{"compound": "PdIn2SiSe6", "space_group": "P31, trigonal", "method": "r²SCAN+rVV10", "cell volume V (30 atoms) [Å³]": 800.7, "volume per atom [Å³]": 26.69}
{"compound": "Hf2SSeTe2", "space_group": "P3m1", "method": "rVV10", "cell volume V (12 atoms) [Å³]": 331.6}
{"compound": "Ga2SiTe5", "space_group": "Cmc21", "method": "r²SCAN+rVV10", "cell volume V (32 atoms) [Å³]": 1008}
{"compound": "CsTi2OTe2", "space_group": "P4/mmm", "method": "DFT (PBEsol)", "cell volume V (6 atoms) [Å³]": 144.9}
{"compound": "TaTi3Si4", "space_group": "Pmmm, orthorhombic", "method": "PET-MAD-S 1.6 (machine-learned potential)", "cell volume V [Å³]": 118.1, "number of formula units Z": 1, "volume per atom [Å³]": 14.76}
{"compound": "Nb3C2", "space_group": "P-3m1, trigonal", "method": "DFT-LDA", "cell volume V (5 atoms) [Å³]": 62.40, "volume per atom [Å³]": 12.48}
{"compound": "MnSb2", "space_group": "Pnnm, orthorhombic", "method": "PET-OMat-S (machine-learned potential)", "cell volume V [Å³]": 125.3, "number of formula units Z": 2, "volume per atom [Å³]": 20.89}
{"compound": "RbKZn2F6", "space_group": "Fm-3m, cubic", "method": "DFT (PBEsol)", "cell volume V (40 atoms) [Å³]": 542.7, "volume per atom [Å³]": 13.57}
{"compound": "BaScZn2", "space_group": "P4/mmm, tetragonal", "method": "PET-OMAD-S (machine-learned potential)", "cell volume V [Å³]": 94.76, "number of atoms in the cell": 4}
{"compound": "Rb2InNpCl6", "space_group": "P21/c, monoclinic", "method": "r²SCAN+U", "cell volume V [Å³]": 691.6, "number of atoms in the cell": 20}
{"compound": "NaMg3N", "space_group": "P63/mmc", "method": "r²SCAN+rVV10", "cell volume V [Å³]": 196.3, "number of atoms in the cell": 10}
{"compound": "Sn4Sb", "space_group": "C2/m", "method": "r2SCAN meta-GGA", "cell volume V (10 atoms) [Å³]": 287.6}
{"compound": "NbAu2Ga", "space_group": "Cmmm, orthorhombic", "method": "HSE03", "cell volume V [Å³]": 136.8, "number of atoms in the cell": 8}
{"compound": "RuMoCN", "space_group": "P-6m2, hexagonal", "method": "DFT (PBEsol)", "cell volume V (Z = 2) [Å³]": 78.95}
{"compound": "PbCl2-type ThS2", "space_group": "Pnma, orthorhombic", "method": "OFR2", "cell volume V (12 atoms) [Å³]": 263.6}
{"compound": "wurtzite LiBr", "space_group": "P63mc, hexagonal", "method": "DFT (PBE)", "cell volume V [Å³]": 102.5, "number of formula units Z": 2}
{"compound": "Cu4Sn4AsP3", "space_group": "P-43m, cubic", "method": "r2SCAN meta-GGA", "cell volume V [Å³]": 251.0, "number of formula units Z": 1}
{"compound": "C6H2CaO4S", "space_group": "Pbcm, orthorhombic", "method": "r²SCAN+rVV10", "cell volume V (56 atoms) [Å³]": 656.9, "volume per atom [Å³]": 11.73}
{"compound": "KNi2AlO6", "space_group": "P-31m, trigonal", "method": "r²SCAN+rVV10", "cell volume V [Å³]": 128.0, "number of atoms in the cell": 10}
{"compound": "Fe3CoP2", "space_group": "Amm2, orthorhombic", "method": "r2SCAN meta-GGA", "cell volume V [Å³]": 391.3, "number of formula units Z": 6, "volume per atom [Å³]": 10.87}
{"compound": "SbGaSe2Te", "space_group": "Cm, monoclinic", "method": "PBE+D3(BJ)", "cell volume V [Å³]": 508.4, "number of formula units Z": 4}
{"compound": "Ba3Bi2C7", "space_group": "I4/mmm, tetragonal", "method": "r2SCAN meta-GGA", "cell volume V (24 atoms) [Å³]": 477.0}
{"compound": "BaCo2O3", "space_group": "Cmc21, orthorhombic", "method": "r²SCAN+U+rVV10", "cell volume V (24 atoms) [Å³]": 354.5}
{"compound": "ZrAgAl2", "space_group": "P4/mmm, tetragonal", "method": "DFT (PBEsol)", "cell volume V (4 atoms) [Å³]": 69.23, "volume per atom [Å³]": 17.31}
{"compound": "CaZnSb2", "space_group": "I4/mmm", "method": "SG4", "cell volume V (Z = 4) [Å³]": 389.5}
{"compound": "monoclinic BaCO3", "space_group": "P21/m", "method": "vdW-DF-cx", "cell volume V [Å³]": 153.8, "number of atoms in the cell": 10}
{"compound": "MoN", "space_group": "P63/mmc, hexagonal", "method": "optB86b-vdW", "cell volume V (Z = 4) [Å³]": 80.01}
{"compound": "Na3V2MnO6", "space_group": "P-1, triclinic", "method": "PBE+U", "cell volume V (12 atoms) [Å³]": 133.1}
{"compound": "Mn4Pt2CuAg", "space_group": "C222", "method": "DFT (PBEsol)", "remark": "not the ground state", "cell volume V (Z = 2) [Å³]": 225.2}
{"compound": "MnPt2CoB2", "space_group": "Cm", "method": "DFT (PBEsol)", "cell volume V [Å³]": 127.6, "number of atoms in the cell": 12, "volume per atom [Å³]": 10.64}
{"compound": "Ga2CS", "space_group": "P3m1, trigonal", "method": "DFT (PBE)", "remark": "doubtful", "cell volume V (Z = 1) [Å³]": 67.65}
{"compound": "orthorhombic LaTaO4", "method": "r2SCAN meta-GGA", "cell volume V (24 atoms) [Å³]": 328.3}